MgIrPtAl (F-43m) by DFT (r2SCAN) → shortest Ir–Al distance 2.64 Å, shortest Mg–Ir distance 2.64 Å, shortest Mg–Pt distance 2.64 Å
HfFeIn5 (P4/mmm) by DFT (r2SCAN) → largest sphere-integrated spin magnetic moment 2.45 μ_B
Th2In (I4/mcm) by DFT (r2SCAN) → In 5p PDOS per atom integrated over occupied states 2.0, centroid of the occupied In 5p PDOS (E_F = 0) -1.86 eV
corundum-type In2S3, -1% isotropic strain within the (11-20) plane by hybrid DFT (HSE06) → lowest optical phonon frequency at Γ (imaginary shown as negative) 64.63 cm-1
Ba4AgAuO (Cmcm) by DFT (r2SCAN) → perceptual lightness L* 70, redness (a*) 9, b* coordinate in CIELAB colour space 23, C* (CIELAB color) 24
Sr2ZnReO6 (P21/c) by DFT (r2SCAN) → E_hull 17 meV/atom, cohesion energy 5.37 eV/atom, D_calc 6.99 g/cm3, DFT+SOC formation energy -2.402 eV/atom
RuSbP (P21/c) by DFT (r2SCAN) → wavelength of the dip in R(λ) 700 nm, reflectance at the dip 37 %
Li2HgBr4 (I-42m), under 0.5 GPa by PBEsol+D3(BJ) → volume per atom 25.4 Å³/atom
Rb2Ga4O7 (P-31m) by r²SCAN shifted to the HSE06 gap → refractive index for 589 nm light polarised normal to the c axis 1.88, refractive index at 589 nm for light polarized along c 1.85
Zr9W4Ni (P63/mmc) by DFT (r2SCAN) → interband imaginary permittivity ε″ at 3 eV 18, interband imaginary permittivity ε″ at 5 eV 9.8
Zr4Te3SeH4I4 (R3m) by rVV10 (remark: without LO-TO splitting) → highest Γ-point phonon frequency 1024 cm-1
Mn3Si4 (I4/mmm) by DFT (r2SCAN) → interband imaginary permittivity ε″ at 0.5 eV 17, interband imaginary permittivity ε″ at 0.75 eV 12, interband imaginary permittivity ε″ at 1 eV 11, interband imaginary permittivity ε″ at 1.25 eV 12, interband imaginary permittivity ε″ at 1.5 eV 9.7, interband imaginary permittivity ε″ at 2 eV 17
Y3CoSi3(010) (C2/m), terminated by Y3CoSi3 over Y3CoSi3 by DFT (r2SCAN) → shift of the outer Si atoms toward the vacuum, relative to the slab midplane -0.03 Å, shift of the outer Co atoms toward the vacuum, relative to the slab midplane -0.24 Å
Ba4Sb6O19 (I23), Nd on Ba's site by r²SCAN with HSE06 band edges (remark: further charges may be stable; 4f levels left out) → donor ionization energy (+/0) 0.05 eV
ZnNi2O3(O2) (C2/m), (20-1) slab, terminated by O over Ni by DFT (r2SCAN) → sphere-integrated magnetisation of the outermost nickel atoms 1.15 μ_B
SmBS3 (Pna21) by DFT (r2SCAN) → C11 84.5 GPa, C12 55.3 GPa, C13 48.7 GPa, C22 67.4 GPa, C23 44.5 GPa, C33 101 GPa
NbMoC2 (P-6m2) by MACE-MPA-0 (machine-learned potential) (remark: without LO-TO splitting) → highest Γ-point phonon frequency 555 cm-1
B2 LuAu (Pm-3m) by DFT (r2SCAN) → average QTAIM charge of Lu 1.69 e, average QTAIM charge of Au -1.69 e
Li4CoGeO6 (C2) by r²SCAN+U shifted to the HSE06 gap → n(0) 2.15, high-frequency dielectric constant 4.63, refractive index at 589 nm 2.28, double refraction at long wavelengths 0.207, birefringence (λ = 589 nm) 0.272, Abbe no. 11
orthorhombic LuFeO3 by r²SCAN0 → ΔE_f -3.00 eV/atom
SrNi2Al9 (P6/mmm) by DFT (r2SCAN) → per cent change in a-axis length for a unit-cell volume change of 1 per cent 0.32, percent c-axis strain at 1% volumetric strain 0.35
YMgCo2Ge2 (P-3m1) by DFT (r2SCAN) → net magnetic moment μ 0.29 μB per atom
K3Co2F7 (C2) by r²SCAN+U → K_0 62 GPa
InZrF5 (Imm2) by hybrid DFT (HSE06) → calculated E_g (direct) 4.828 eV
Ba2La3Si7 (P-62m) by DFT (r2SCAN) → volume-normalised absorption cross-section of a small spherical particle in water over 400–700 nm 15 μm²/μm³, volume-normalised absorption cross-section of a small spherical particle in water over 700–1350 nm 5.7 μm²/μm³
O (Cmcm) by rev-vdW-DF2 → lowest optical phonon frequency at Γ (imaginary shown as negative) 99.25 cm-1
Au2InGa2 (P21/m) by DFT (r2SCAN) → DOS(E_F) (with SOC) 0.28 per eV per atom
MgCN2 (R-3m), at 600 K by DFT (r2SCAN) → median v_g (heat carriers) 4.7 km/s
TbRhSb (Pnma) by DFT (r2SCAN) → volume-normalised absorption cross-section of a small spherical particle in water over 400–700 nm 14 μm²/μm³, volume-normalised absorption cross-section of a small spherical particle in water over 700–1350 nm 8.1 μm²/μm³
La2Ni5C3 (P4/mbm) by DFT (r2SCAN) → K_0 151 GPa
Mn2PdBi2 (I4/mmm) by r²SCAN+rVV10 → volume per atom 21.6 Å³/atom
Fe3Pt (Cmcm) by DFT (r2SCAN) → Fe 3d contribution to N(E_F) in states per eV per Fe atom 0.57, Pt 5d contribution to N(E_F) in states per eV per Pt atom 0.33